At the LDA level, ZrSr2O2Se2 [I4/mmm] shows a cell volume per atom of 19.4 Å^3/atom.
At the HSE06 level, Cu2Mg2Ba [I4/mmm] shows a cell volume per atom of 24.5 Å^3/atom.
At the r²SCAN level, Pt7Ga [Fm-3m] shows a cell volume per atom of 15.1 Å^3/atom.
At the r2SCAN+rVV10 level, Bi2EuSrCs2 [P-4m2] shows a cell volume per atom of 48.2 Å^3/atom.